Calculated properties

When NbZrAs2 [P63mc] is calculated with PBEsol+DMFT, the Sommerfeld parameter γ is 6.164 mJ/(mol K²).

When FeMn [Cmmm] (-2.4% biaxial strain in the (010) plane) is calculated with PBEsol+DMFT, the Sommerfeld parameter γ is 13.760 mJ/(mol K²).

When Ru3PdCo4 [P-6m2] is calculated with PBEsol+DMFT (remark: not the ground state), the Sommerfeld parameter γ is 67.920 mJ/(mol K²).

We ran PBEsol+DMFT on Al3CoNi2 [P3m1] and found that its Sommerfeld parameter γ is 28.950 mJ/(mol K²).

We ran PBEsol+DMFT on VWGe2Si2 [Cm] and found that its Sommerfeld parameter γ is 5.742 mJ/(mol K²).

We ran PBEsol+DMFT on divanadium nitride (V2N) [P42/mnm] and found that its Sommerfeld parameter γ is 9.240 mJ/(mol K²).

When FeMn3B4 [Pm] is calculated with PBEsol+DMFT, the Sommerfeld parameter γ is 81.12 mJ/(mol K²).

We ran PBEsol+DMFT on TaNiB [Cmcm] (at 2 GPa) and found that its Sommerfeld parameter γ is 3.006 mJ/(mol K²).

We ran PBEsol+DMFT on Ti4N [Pm-3m] and found that its Sommerfeld parameter γ is 15.080 mJ/(mol K²).

When RhIr2Fe [I-4m2] (at 2 GPa) is calculated with PBEsol+DMFT, the Sommerfeld parameter γ is 36.888 mJ/(mol K²).

We ran PBEsol+DMFT on ordered TaZr0.5Ti0.5N2 [P3m1] and found that its Sommerfeld parameter γ is 4.344 mJ/(mol K²).

When Zn2AuNiSr [Cmcm] is calculated with PBEsol+DMFT, the Sommerfeld parameter γ is 6.690 mJ/(mol K²).

When PdMn2V3 [P4/mmm] is calculated with PBEsol+DMFT, the Sommerfeld parameter γ is 10.284 mJ/(mol K²).

We ran PBEsol+DMFT on Nb3TiS4Se4 [P3m1] and found that its Sommerfeld parameter γ is 24.88 mJ/(mol K²).

When Ni3Sb [P63/mmc] (at 10 GPa) is calculated with PBEsol+DMFT, the Sommerfeld parameter γ is 10.340 mJ/(mol K²).

We ran PBEsol+DMFT on Ti4Ta2CN2 [C2] and found that its Sommerfeld parameter γ is 18.612 mJ/(mol K²).

When TiRuAgPt [Pmmm] is calculated with PBEsol+DMFT, the Sommerfeld parameter γ is 11.820 mJ/(mol K²).

When AlNiPtRu [F-43m] is calculated with PBEsol+DMFT, the Sommerfeld parameter γ is 16.332 mJ/(mol K²).

When HfMoSe2Te2 [P-6m2] is calculated with PBEsol+DMFT, the Sommerfeld parameter γ is 6.708 mJ/(mol K²).

We ran PBEsol+DMFT on VMoW2Te8 [P3m1] and found that its Sommerfeld parameter γ is 20.66 mJ/(mol K²).

We ran PBEsol+DMFT on Mn7Co [Fm-3m] (remark: not the ground state) and found that its Sommerfeld parameter γ is 54.288 mJ/(mol K²).

We ran PBEsol+DMFT on Ru3WSi2 [P4/mmm] and found that its Sommerfeld parameter γ is 5.172 mJ/(mol K²).

When Ti2CaO4 [Cmcm] (+1.5% shear strain between [100] and [001]) is calculated with PBEsol+DMFT, the Sommerfeld parameter γ is 10.591 mJ/(mol K²).

When Ni2Nb [Immm] is calculated with PBEsol+DMFT, the Sommerfeld parameter γ is 6.558 mJ/(mol K²).